DFT results

Q: What does r²SCAN give for BaYCo₄P₄ (barium yttrium cobalt phosphide) (space group P4/mmm, tetragonal)?
A: The electrons per atom (filled shells, Ba 5p) is 6.0, the band centre from the Fermi level (filled shells, Ba 5p) is -13.73 eV, the electrons per atom (filled shells, Y 4d) is 2.3, the electrons per atom (filled shells, Co 3d) is 8.0, the band centre from the Fermi level (filled shells, Co 3d) is -2.30 eV and the electrons per atom (filled shells, P 3p) is 3.9.

Task: estimate the r2SCAN+rVV10 shifted to the HSE06 gap result for Bi4SnTe7 (space group P-3m1).
Answer: calculated onset above band gap 0.20 eV, onset of direct absorption at 10 per μm 1.24 eV, direct absorption at 589 nm 100 per μm and efficiency of an ideal solar cell 0.5 μm thick by direct absorption 23.8 %

Task: estimate the r2SCAN + SOC result for intermetallic CaRhIn₄ (space group Pmma, orthorhombic) (remark: The undoped crystal's own electrons and holes change the coefficient by 10 μV/K or more up to 10²¹ per cm³ at 300 K, up to 10²¹ at 600 K and up to 10²¹ at 900 K, and the second set's often at heavier doping and lower temperature too. Those values, of which some even have their sign reversed, hang on the overlap, and on giving electrons and holes the same relaxation time. HSE06 gives these bands no gap).
Answer: undoped conductivity over relaxation time (c, 300 K) 220 ×10¹⁸ per Ω m s, undoped conductivity over relaxation time (c, 600 K) 210 ×10¹⁸ per Ω m s and undoped conductivity over relaxation time (c, 900 K) 210 ×10¹⁸ per Ω m s

Q: What does r²SCAN give for intermetallic Ca₃Pd₄Ga₂ (space group C2/m, monoclinic)?
A: The interband ε2 (3 eV) is 5.9 and the interband ε2 (5 eV) is 4.7.

Task: estimate the r²SCAN result for YIrIn2 (space group Cmcm).
Answer: mean Bader basin volume (Y) 16.4 Å³, mean Bader basin volume (Ir) 26.6 Å³ and mean Bader basin volume (In) 22.2 Å³

Q: What does r2SCAN + SOC give for holes in SrGe6N8 (space group Imm2)?
A: The Seebeck coefficient at 600 K (doping 1e+18 per cm³) is 750 μV/K, the Seebeck coefficient at 600 K (doping 1e+19 per cm³) is 552 μV/K, the Seebeck coefficient at 600 K (doping 1e+20 per cm³) is 354 μV/K and the Seebeck coefficient at 600 K (doping 1e+21 per cm³) is 160 μV/K.

Task: estimate the r²SCAN result for intermetallic YTi₂Al₆ (space group P6/mmm, hexagonal) (cell parameters taken from YSc₂Al₆).
Answer: mean distance to the nearest neighbour 2.693 Å and mean distance from the Ti site to its 14 nearest neighbours 3.094 Å

Q: What does BEEF-vdW give for intermetallic PtAu (space group P4/nmm, tetragonal)?
A: The calculated band gap is 0.00 eV.
Measurements on Au0.5Pt0.5 (alloy) find a band gap of 0 eV (metallic, no gap).

Q: What does r²SCAN give for CaFeSiO5 (space group C2/c)?
A: The formation energy is -2.56 eV per atom.

Task: estimate the r²SCAN result for CuRhS₂ (copper rhodium sulfide) (space group P2₁/m, monoclinic).
Answer: energy above hull 44 meV/atom, cohesive energy 4.27 eV/atom and density 5.31 g/cm³

Q: What does r²SCAN give for intermetallic Ba₃Pt₄Zn₂In₂ (space group P3̄m1, trigonal)?
A: The absorption of a small sphere in water (400 to 700 nm) is 22 μm²/μm³ and the absorption of a small sphere in water (700 to 1350 nm) is 6.5 μm²/μm³.

Task: estimate the PET-MAD-S 1.6+D3(BJ) (machine-learned potential) result for Al3P2Sb (space group I-4m2) (-1% uniaxial strain along [001]).
Answer: volume 22.8 Å³ per atom

Q: What does r²SCAN give for Ba₃CuPtO₆ (barium copper platinum oxide) (space group C2/c, monoclinic)?
A: The energy above hull is 0.0 meV/atom, the cohesive energy is 5.00 eV/atom, the density is 7.37 g/cm³ and the formation energy with spin-orbit coupling is -2.034 eV/atom.

Q: What does r²SCAN give for Na₄LiIO₆ (space group C2/m, monoclinic)?
A: The volume is 11.7 Å³ per atom.

Task: estimate the r2SCAN+rVV10 with HSE06 band edges result for Ag vacancy in CsAgO (space group I4/mmm) (in the growth that favours it most).
Answer: formation energy with Fermi level in mid gap 1.08 eV

Q: What does r²SCAN give for intermetallic WIr₃Ga₂ (space group P4/mmm, tetragonal)?
A: The permittivity at 633 nm (ε1) is -2.9 and the permittivity at 633 nm (ε2) is 23.